| Compound | Space group | System | Method | Remark | Result |
|---|---|---|---|---|---|
| Rh3InPbSe2 | R-3m | - | DFT (r2SCAN) | - | calculated density 9.66 g/cc; energy above the lowest-energy combination of other phases 11 meV atom⁻¹; cohesive energy (E_coh) 4.25 eV per atom; density of states at the Fermi level 0.27 per eV per atom |
| orthorhombic KSmHf2O6 | Pmn21 | - | hybrid DFT (HSE06) | 4f levels left out | computed Eg (direct) 5.95 eV |
| monoclinic HfWO5 | Pm | +3% biaxial strain in the (100) plane | DFT-PBEsol | - | strain-induced change in total energy 15.06 meV atom⁻¹; avg. in-plane stress (+ = tension) 5.923 GPa |
| CsCl-type VRu | - | - | DFT-PBE | without LO-TO splitting | maximum zone-center phonon frequency (no LO-TO splitting) 69 cm^-1 |